AgGa2AsSe2 (I-4m2, No. 119), neutral Se-site vacancy, selenium-rich environment; r²SCANh; formation energy: 2.5 eV
CuC8H16S4Br (I4, No. 79); r²SCAN+rVV10; electron density of states mass: 2.2 m_e; effective density of conduction states at 300 K: 8.2e+19 per cm³; distance to the next conduction band: 0.47 eV; hole mass: 23 m_e; hole density of states mass: 18 m_e; effective density of valence states at 300 K: 2e+21 per cm³
La2Pd3ZnGe4 (P-4m2, No. 115); DFT-r2SCAN; bulk modulus: 109 GPa
chalcopyrite CdSiP2; DFT-r2SCAN; rms displacement along one axis (Si, 0 K): 4.8 pm; rms displacement along one axis (Si, 300 K): 8.0 pm; rms displacement along one axis (P, 0 K): 4.8 pm; rms displacement along one axis (P, 300 K): 8.6 pm; rms displacement along one axis (Cd, 0 K): 4.4 pm; rms displacement along one axis (Cd, 300 K): 10.8 pm
Ba2PbTeO6 (C2/m, No. 12); DFT-r2SCAN; electrons per atom (filled shells, Ba 5p): 5.9; band centre from the valence band top (filled shells, Ba 5p): -11.66 eV; electrons per atom (filled shells, Pb 6s): 1.8; band centre from the valence band top (filled shells, Pb 6s): -5.54 eV; electrons per atom (filled shells, Pb 6p): 1.0; band centre from the valence band top (filled shells, Pb 6p): -4.23 eV
Pt16ZrBi (C2/m, No. 12); WC; density of states within about 0.4 eV of the Fermi level: 0.919 states/eV per atom
NiIrSe4 (P2/m, No. 10); r²SCAN+rVV10; interband ε2 (3 eV): 9.5; interband ε2 (5 eV): 5.4
C13H9NO3 (P-1, No. 2); r²SCAN + spin-orbit coupling; valence spin splitting: 0.00 meV; valence spin splitting coefficient α: 0.00 eV Å; conduction spin splitting: 0.00 meV; conduction spin splitting coefficient α: 0.00 eV Å
Cs4MnF6 (R-3c, No. 167); r²SCAN+U; electrons per atom (filled shells, Cs 5p): 5.9; band centre from the valence band top (filled shells, Cs 5p): -7.60 eV; electrons per atom (filled shells, Mn 3d): 5.2; band centre from the valence band top (filled shells, Mn 3d): -1.71 eV; electrons per atom (filled shells, F 2p): 5.8; band centre from the valence band top (filled shells, F 2p): -3.28 eV
Mg2Ir3Si (R-3m, No. 166); DFT-r2SCAN; field gradient Vzz (Mg): -1.01 ×10²¹ V/m²; field gradient's asymmetry (Mg): 0.00; quadrupole coupling size (Mg): 4.86 MHz; highest NQR line (Mg): 1.46 MHz; field gradient Vzz (Si): -4.20 ×10²¹ V/m²; field gradient's asymmetry (Si): 0.00
Ge2P2S6 (Pc), interstitial H; DD-RSH-CAM; transition level above valence band (+1/-1): 1.72 eV; transition level below conduction band (+1/-1): 1.48 eV
La2NiAs2 (P6_3/mmc, No. 194); DFT-r2SCAN; formation energy: -1.4 eV per atom